Calculated properties

MgF2 (space group Fd-3m) was studied in DFT-PBEsol, where its volume of the unit cell (Z = 8) equals 642.4 Å³.
NiCd4Zn3Sn8Sb16 (space group I-4) was studied in r2SCAN+rVV10, where its volume of the unit cell (Z = 2) equals 2065 Å³ and its volume per atom equals 32.27 Å³.
Within DFT (r2SCAN), SrPbTeO6 (space group P-31c) is found to have a volume of the unit cell of 274.1 Å³ and a number of atoms in the cell of 18.
Rb2Ra2O3 (space group C2/m) was studied in PET-MAD-S 1.6 (machine-learned potential), where its volume of the unit cell equals 383.2 Å³, its number of atoms in the cell equals 14 and its volume per atom equals 27.37 Å³.
Pb2ZnSnS4 (space group R-3m) was studied in DFT (LDA), where its volume of the unit cell (hexagonal axes) equals 521.2 Å³ and its number of formula units Z equals 3.
Within DFT (LDA), AlB2 (space group P6/mmm) is found to have a volume of the unit cell of 24.72 Å³, a number of formula units Z of 1 and a volume per atom of 8.241 Å³.
Within r2SCANh, RhTa7Nb7TcO40 (space group Cm) is found to have a volume of the unit cell (Z = 2) of 1979 Å³ and a volume per atom of 17.67 Å³.
Within DFT (r2SCAN), Ti3Nb2Ni9In5 (space group C2) is found to have a volume of the unit cell of 559.4 Å³, a number of formula units Z of 2 and a volume per atom of 14.72 Å³.
Within r2SCAN+U, CaFeF6 (space group P2_1/c) is found to have a volume of the unit cell of 234.7 Å³ and a number of formula units Z of 2.
Within r2SCAN+rVV10, NaHgOsO4 (space group Cmcm) is found to have a volume of the unit cell of 532.0 Å³ and a number of atoms in the cell of 28.
Mn2Sb2O7 (space group C2/m) was studied in r2SCAN+U, where its volume of the unit cell equals 319.7 Å³, its number of formula units Z equals 2 and its volume per atom equals 14.53 Å³.
Within r2SCAN+U+rVV10, RbWBr6 (space group C2/c) is found to have a volume of the unit cell (Z = 4) of 986.9 Å³.
Na2AgSb (space group Cmcm) was studied in r2SCAN+rVV10, where its volume of the unit cell (Z = 4) equals 409.1 Å³.
Within SCAN, B2PAs (space group I-42d) is found to have a volume of the unit cell of 200.9 Å³ and a number of formula units Z of 4.
La2Te2HF (space group P-6m2) was studied in hybrid DFT (HSE06), where its volume of the unit cell equals 140.6 Å³ and its number of formula units Z equals 1.
NaSbSeS (space group Cc) was studied in r2SCAN+rVV10, where its volume of the unit cell equals 419.0 Å³, its number of atoms in the cell equals 16 and its volume per atom equals 26.19 Å³.